First-principles data

- tetragonal MgZr₄O₉ (space group I4̄), ion: Cu, by: interstitial, directions: 1: a search for hops corrected in HSE06 (with a learned potential, which alone relaxed some or all structures) lowest barrier to long-range interstitial Cu migration with the HSE06 hybrid functional 1.29 eV
- rhombohedral InAsO₃ (space group R3m): HSE06 (on a learned potential's structures, which DFT didn't relax again where its forces were small, with any size correction from that potential's own relaxations, and in HSE06's lattice) lowest barrier to long-range interstitial Cu migration with the HSE06 hybrid functional 0.701 eV